With HSE06 hybrid DFT, we obtain for LaCe3O4 (lanthanum cerium oxide) in Pm-3m, cubic a theoretical energy band gap of 0.00 eV. Calculations on CdSn2As2 in R-3m with r²SCAN+rVV10 yield a theoretical energy band gap of 0.00 eV. With HSE06 hybrid DFT, we obtain for Ba3Si4S in I4/mcm a theoretical energy band gap of 1.18 eV. Calculations on HgAl2Se2 (mercury aluminum selenide) in C2/m, monoclinic with GW (G0W0@PBEsol) yield a theoretical energy band gap of 1.90 eV. Calculations on Pb3SeSn2Te4 in I4mm, tetragonal with PBE0-1/3+SOC yield a theoretical energy band gap of 0.85 eV. Calculations on CsRbNiC2 (cesium rubidium nickel carbide) in P-6m2, hexagonal with HSE06 hybrid DFT yield a theoretical energy band gap of 1.54 eV. With r2SCAN meta-GGA, we obtain for CsIO6Pb in P312, trigonal (at 20 GPa) a theoretical energy band gap of 1.67 eV. With HSE06 hybrid DFT, we obtain for CaEu2V2O8 in R-3m a theoretical energy band gap of 1.61 eV. Calculations on RbBeScS3 in Cmcm with HSE06 hybrid DFT yield a theoretical energy band gap of 3.12 eV. With HSE06 hybrid DFT, we obtain for F2PS4Tl5 in Amm2, orthorhombic a theoretical energy band gap of 2.20 eV. Calculations on intermetallic TiPt8(100) surface in I4/mmm, tetragonal (16.6 Å film) with DFT-LDA yield a theoretical energy band gap of 0.00 eV. With r²SCAN+rVV10, we obtain for Tl3Sc2SbSe6 in C2/m a theoretical energy band gap of 0.54 eV.